{"formula": "monoclinic RbEu(SeO4)2", "sg": "C2/m, #12", "xc": "r2SCAN", "formation energy relative to the convex hull [meV per atom]": 0.0, "cohesive energy (E_coh) [eV atom⁻¹]": 4.09, "ρ_calc [g/cm³]": 3.89}